r2SCAN+rVV10 run on NH4HCO2 (Pc) finished: E_hull = 56 meV per atom, cohesive energy (E_coh) = 4.07 eV/atom, D_calc = 1.39 g/cc
r2SCAN+rVV10 run on Br4CeCl2Rb2 (C2/m) finished: Vzz(Rb) = -1.49 ×10²¹ V/m², electric field gradient asymmetry η at the rubidium nucleus = 0.03, magnitude of the Rb quadrupole coupling constant = 4.80 MHz, highest-frequency Rb NQR line = 2.40 MHz, Vzz(Ce) = -6.86 ×10²¹ V/m², electric field gradient asymmetry η at the cerium nucleus = 0.10
DFT-r2SCAN run on AsMnRu2 (Fm-3m) finished: volume-normalised absorption cross-section of a small spherical particle in water over 400–700 nm = 8.7 μm²/μm³, volume-normalised absorption cross-section of a small spherical particle in water over 700–1350 nm = 4.4 μm²/μm³
r2SCAN+rVV10 run on Si9Y4 (P-6) finished: D_calc = 3.87 g/cc, formation energy ΔEcp relative to the most competing phases = 71 meV per atom, cohesive energy (E_coh) = 5.22 eV/atom, electronic density of states at the Fermi level N(EF) = 0.26 per eV per atom
DFT-r2SCAN run on CsCl-type MgSc finished: unscreened plasma frequency = 4.06 eV, root-mean-square Fermi velocity = 3.79 ×10⁵ m/s, resistivity–mean free path product (ρλ) = 12.9 ×10⁻¹⁶ Ω m²
DFT-HSE06 run on stannite Cu2MnSnSe4 (I-42m), (103) surface, ending in Se over Mn, from the bulk band edges finished: surface ionization potential (IP) = 6.01 eV
r2SCAN+rVV10 run on Nb3Te2 (I4/mmm), biaxially strained by +2% in the (001) plane, cell otherwise fixed finished: DOS within ~0.2 eV of EF = 0.503 states/eV per atom
DFT-HSE06 run on Sc3Ge2 (R-3), neutral Sc interstitial, 30-atom cell finished: DOS within ~0.4 eV of EF = 0.555 states/eV per atom
r2SCAN+rVV10 run on C13H14Cl2N4OZn (P2/c) finished: G = 5.7 GPa, E-modulus = 15.1 GPa, Poisson's ratio ν = 0.33, D_calc = 1.79 g/cc, bulk modulus under hydrostatic loading = 14.4 GPa, universal elastic anisotropy index = 2.4
DFT-r2SCAN run on Cu2Cd0.875Zn0.125GeS4 (Pmn21), chemically disordered alloy finished: alloy mixing energy E_mix = 1.5 meV per atom, interaction parameter Ω = 0.110 eV per shared site, D_calc = 4.59 g/cc, excess volume over the linear Vegard interpolation between end members = 0.0 %
DFT-PBEsol run on D03 Fe3Ga finished: C12 = 188.9 GPa, C44 = 151.7 GPa, max. atomic spin moment ms = 2.365 Bohr magnetons, Poisson's ratio (Voigt–Reuss–Hill average) = 0.343; vs measured: ordered moment 2.18 μB (for Fe, 298 K, site D)
DFT-r2SCAN run on IrRuZn (I4mm) finished: E_form = -0.09 eV/atom
r2SCAN+rVV10 run on AgBr4HgIn (C2/m) finished: number of electrons in occupied 5p states per In atom = 1.5, number of electrons in occupied 4p states per Br atom = 5.4, centroid of the occupied Br 4p PDOS (E_VBM = 0) = -2.39 eV
DFT-r2SCAN run on Al3BiTe2 (I4/mmm) finished: theoretical energy band gap = 0.00 eV
DFT-r2SCAN run on MgO4Se (Cmcm), self-localized hole finished: polaron binding energy = 0.73 eV, level energy relative to the VBM (E − E_VBM) = 2.09 eV, lattice distortion energy = 1.36 eV
r2SCAN+rVV10 run on F3Li4 (R-3m) finished: theoretical energy band gap = 0.00 eV